Calculated properties

Formula & Space group & System & Functional & Result & measured \\
\hline
NaBO2 & R-3c & - & r2SCAN shifted to the HSE06 gap & n_∞ 1.54; optical permittivity ε_opt 2.37; n at 589 nm 1.55; Δn(λ → ∞) 0.097; Δn(589 nm) 0.101; Abbe coefficient 70 & refractive index = 1.461 (at 589 nm, least principal value) \\
CoNi3Mn2 & P3m1 & - & MACE-MPA-0 (machine-learned potential) & elastic stiffness c44 72.49 GPa; Voigt-Reuss-Hill Poisson ratio ν_VRH 0.294; longitudinal acoustic velocity (polycrystalline average) 5.752 km/s; shear sound speed (polycrystalline) 3.107 km/s; elastic Debye temperature θ_D 462.4 K & - \\
MgBa2Te3 & Pnma & - & r2SCAN+rVV10 & shortest Mg–Te bond length 2.76 Å; shortest Ba–Te bond length 3.44 Å & - \\
CsGaBr3 & P-1 & - & DFT-PBEsol & electron band mass 0.72 mₑ & - \\
Ruddlesden-Popper SrLa2Al2O7 & I4/mmm & at 600 K & DFT-r2SCAN & phonon thermal conductivity (κ_ph) 4.3 W/(m K); κ_L (isotopically pure) 4.3 W/(m K); lattice thermal conductivity of a polycrystal with 100 nm grains 3.7 W/(m K); lattice thermal diffusivity (D_lat) 1.3 mm²/s; isochoric heat capacity per unit volume 3.20 MJ/(m³ K); heat-capacity-weighted anharmonic phonon linewidth as a percentage of frequency 5.2 & - \\
AgPt3Pd2 & P4/mmm & - & DFT-r2SCAN & L* (CIELAB colour) 88; a* (CIELAB colour) 1; CIELAB b* 4; C*_ab 5 & - \\
V2TaHfGe2 & P4mm & - & DFT-r2SCAN & L* (CIELAB colour) 78; a* (CIELAB colour) 1; CIELAB b* 2; C*_ab 2 & - \\
TlLaCl4 & Pnma & - & r2SCAN+rVV10 & hull distance 0.0 meV per atom; E_coh 4.31 eV atom⁻¹; ρ 5.02 g/cm3; formation energy E_f calculated with spin–orbit coupling (SOC) -2.306 eV atom⁻¹ & - \\
B1 barium telluride & - & - & BEEF-vdW & heat of formation -1.87 eV atom⁻¹ & formation enthalpy = -269.6 kJ/mol, or -1.397 eV/atom \\
Pd2Mg4Y & P4_2/mnm & - & DFT-r2SCAN & Pd-site V_zz -4.20 ×10²¹ V/m²; EFG asymmetry (Pd) 0.19; magnitude of the Pd quadrupole coupling constant 67.0 MHz; highest Pd NQR frequency 20.0 MHz & - \\
MoSBr & F-43m & 300 K & DFT-r2SCAN & phonon frequency below which 50% of the heat is carried for a grain size of 100 nm 59 cm^-1; phonon frequency below which 90% of the heat is carried for a grain size of 100 nm 106 cm^-1 & - \\
wurtzite silicon carbide & - & - & DFT-r2SCAN & low-frequency dielectric constant 10.0 & SiC (phase not stated): static permittivity = 9.7 (298 K) \\
Ga3Pd4Mg & R3 & - & DFT-r2SCAN & interband contribution to ε_2 at 0.5 eV 71; interband contribution to ε_2 at 0.75 eV 42; interband contribution to ε_2 at 1 eV 22; interband contribution to ε_2 at 1.25 eV 18; interband contribution to ε_2 at 1.5 eV 18; interband contribution to ε_2 at 2 eV 19 & - \\
Ba2ScSnO6 & Fm-3m & - & DFT-r2SCAN & wavelength of the dip in R(λ) 670 nm; reflectance at the local minimum of the reflection spectrum 3 % & - \\
C20H16Cl2N4O8Pt & P-1 & - & r2SCAN+rVV10 & ratio of bulk modulus to shear modulus 2.68; longitudinal elastic wave velocity (v_l) 3.43 km/s; speed of sound (transverse waves) 1.71 km/s; Debye sound velocity v_D 1.92 km/s; Debye temperature 266 K; minimum lattice thermal conductivity 0.82 W/(m K) & - \\
barium germanate & P-1 & - & DFT-r2SCAN & elastic stiffness C11 113 GPa; elastic stiffness C12 37.2 GPa; elastic stiffness C13 49.1 GPa; elastic stiffness C22 114 GPa; elastic stiffness C23 43.4 GPa; elastic stiffness C33 84.6 GPa & - \\